{"formula": "F8Ge2W", "sg": "P-1, No. 2", "xc": "r²SCAN+U+rVV10", "G [GPa]": 12.9, "Young's modulus [GPa]": 32.2, "negative ratio of transverse to axial strain": 0.25, "calculated density [g/cm³]": 4.90, "B [GPa]": 16.8, "elastic anisotropy (universal index)": 2.9}
{"formula": "Ir4SnSi3", "sg": "Pm", "xc": "r²SCAN", "average volume per atom [Å3/atom]": 15.6}